First-principles data

N12 predicts that Eu2SnSeTe2 (space group Immm, #71) has a largest spin moment on one atom of 6.689 μB.
PBEsol+U predicts that a (001)-oriented surface of UPO4Cl (space group Cmcm, #63) (7.0 Å slab) has a largest spin moment on one atom of 2.026 μB.
DD-PBE0 predicts that a neutral Cs-site vacancy in Cs2TeCl4Br2 (space group I4/mmm, #139) (36-atom supercell) has a largest spin moment on one atom of 0.057 μB.
Measurements on Ni2GeO4 (Fd-3m) find an ordered moment of 2.2 μB (spinel, for Ni, neutron diffraction). TASK gives Ni2GeO4 (space group Fd-3m) a largest spin moment on one atom of 1.721 μB.
r²SCAN+rVV10 predicts that the (110) surface of AgMnBr3 (space group C2/m) (11.5 Å film) (remark: doubtful: the result may have an error that comes from the set-up or the analysis) has a largest spin moment on one atom of 4.621 μB.
MS1 gives Tl3FeCl5 (space group Fmmm, #69) a largest spin moment on one atom of 3.500 μB.
HSE12 gives Ti5Cr2C2N5 (space group R3m, #160) a largest spin moment on one atom of 2.502 μB.
HSE06 gives SrRuTeO6 (space group P312, #149) a largest spin moment on one atom of 1.338 μB.
HSE06 gives FePd2Cu (space group I4/mmm) (spins parallel) a largest spin moment on one atom of 3.698 μB.
PBEsol gives LaCrP2O8 (space group P-3, #147) a largest spin moment on one atom of 2.481 μB.
TASK predicts that NaBaVF6 (space group P312, #149) ((0001) plane strained biaxially by +1%, remaining dimensions unchanged) has a largest spin moment on one atom of 1.973 μB.
PBEsol gives melilite-type Sr2MnGe2OS6 (remark: not the ground state) a largest spin moment on one atom of 4.092 μB.
WC predicts that K2LiCrH6 (space group P-3m1, #164) has a largest spin moment on one atom of 2.651 μB, a magnetocrystalline anisotropy (positive for an easy axis) of -0.009 meV/atom, a magnetocrystalline anisotropy per volume (positive for an easy axis) of -0.100 MJ/m³ and an orbital moment of the most magnetic element of -0.021 μB.
HSE06 predicts that FeAu3F7 (space group Cmmm) has a largest spin moment on one atom of 4.365 μB.
WC gives Nb2VMn3 (space group P63/mmc, #194) (parallel spin configuration) (remark: doubtful) a largest spin moment on one atom of 0.867 μB.
PBEsol+U predicts that LuCr2AlO6 (space group R3) has a largest spin moment on one atom of 2.907 μB.